CaCr2In4 [I4/mmm] | optB86b-vdW+SOC (remark: not the ground state) | magnetic moment 1.00 Bohr magnetons per atom
Mg2TeSe [R3m] | DFT (r2SCAN) | magnetic moment 0.00 Bohr magnetons per atom
LaNbS4 [Pnna] | r²SCAN+rVV10 | magnetic moment 0.00 Bohr magnetons per atom
Sr4Sb2N [I4/mmm] | r²SCAN+rVV10 | magnetic moment 0.05 Bohr magnetons per atom
Sr2Ru3O12 [I41/a] | DFT (r2SCAN) (remark: the magnetic order is undecided) | magnetic moment 0.24 Bohr magnetons per atom
Bi2MnInO6 [P1] | r²SCAN+U | magnetic moment 0.40 Bohr magnetons per atom
Ag3NpCl7 [Cm] | r²SCAN+U | magnetic moment 0.00 Bohr magnetons per atom
Mg2SnGeN4 [Pmn21] | DFT (r2SCAN) | magnetic moment 0.00 Bohr magnetons per atom